At the the RPA on formation and cohesion (on r2SCAN's orbitals) level, hexagonal MgCu2 in #194 shows a RPA-calculated E_form of -0.13 eV atom⁻¹ and a cohesive energy in the random-phase approximation of 2.76 eV atom⁻¹. In the lab, MgCu2 (MgCu2 type (C15), Fd-3m) shows a formation enthalpy of -33.9 kJ/mol (298 K).

According to the RPA on formation and cohesion (on r2SCAN's orbitals), Sr2SeI2 in R-3m has a RPA-calculated E_form of -2.11 eV atom⁻¹ and a cohesive energy in the random-phase approximation of 3.67 eV atom⁻¹.

At the the RPA on formation and cohesion (on r2SCAN's orbitals) level, V5SiB2 in I4/mcm shows a RPA-calculated E_form of -0.69 eV atom⁻¹.

According to the RPA on formation and cohesion (on r2SCAN's orbitals), SrAl2As2O7 in R32 (remark: from grey As) has a RPA-calculated E_form of -2.60 eV atom⁻¹.